Task: estimate the r²SCAN+rVV10 result for Bi(SeO3)Cl (space group Pnma).
Answer: magnetization M 0.00 μB per atom

Q: What does HSE06 give for the boron–boron complex (B_{Al}–B_{Al}) in AlN (remark: some electrons of B_Al–B_Al(-2) may be the host's own; shallow levels aren't counted)?
A: The min. stable charge state is -2 e.

Q: What does r²SCAN give for HfNb4In (space group Cmmm, No. 65)?
A: The Hf 5d contribution to N(EF) in states per eV per Hf atom is 0.55, the Nb 4d contribution to N(EF) in states per eV per Nb atom is 0.73, the In 5s contribution to N(EF) in states per eV per In atom is 0.038 and the In 5p contribution to N(EF) in states per eV per In atom is 0.27.

Task: estimate the r²SCAN shifted to the HSE06 gap result for KNpVO6 (space group C2, No. 5).
Answer: photon energy hν at the 1 per micron onset of direct absorption 4.93 eV, computed optical absorption onset relative to Eg 1.29 eV, photon energy hν at the 10 per micron onset of direct absorption 5.29 eV, direct absorption coefficient at 589 nm 0.00 per μm and ideal PCE at 0.5 μm absorber thickness (direct transitions only) 0.1 %

Q: What does r²SCAN+rVV10 give for Ta2WVSe8 (space group P3m1, No. 156)?
A: The formation energy per atom is -0.81 eV atom⁻¹.

Q: What does r²SCAN give for Hf2PtAu (space group P21/m, No. 11)?
A: The average volume per atom is 19.3 Å^3/atom.

Q: What does SevenNet-l3i5 (machine-learned potential) give for Fe3Ni4Ge (space group P4/mmm, No. 123) (P = 8 GPa)?
A: The lowest optical phonon frequency at Γ (imaginary shown as negative) is 103.3 cm⁻¹.

Q: What does r²SCAN give for La2Au4GaGe3 (space group P-4m2, No. 115)?
A: The D(EF) with spin-orbit interaction is 0.37 per eV per atom.